1. SrLaAsSe [#160], zirconium atom occupying a lanthanum lattice site, in the growth that favours it most: r²SCAN+rVV10 with HSE06 band edges formation energy (EF = Eg/2) 0.47 eV
2. MoO3 [P63/m]: r2SCAN meta-GGA average Mo Bader charge 2.78 e, average O Bader charge -0.93 e
3. Cd4Te3Se [R3m], Li on Cd's site, site 3a at 0 0 0: DD-RSH-CAM transition level ε(0/−) measured from the VBM 0.07 eV, transition level ε(0/−) measured down from the CBM 1.51 eV
4. rock-salt PbSe [Fm-3m]: MS2 a-axis lattice constant 6.118 angstrom; vs observed: a = 6.124 Å (halite, 298 K)
5. Cs3Ag2Cl [P4/mmm]: DFT (PBEsol) atomic volume 37.9 Å^3/atom
6. IrPtSi [#216], arsenic atom occupying a silicon lattice site, 1 in 8: HSE06 hybrid DFT electronic DOS in a window of about ±0.4 eV centered on the Fermi energy 0.245 states/eV per atom
7. Ni4SiB [Pnma]: r2SCAN meta-GGA calculated bandgap 0.00 eV
8. GaAlN2 [Pmc21]: derived from a search for surface states (r²SCAN) semilocal Eg(surface)/Eg(bulk) 79 %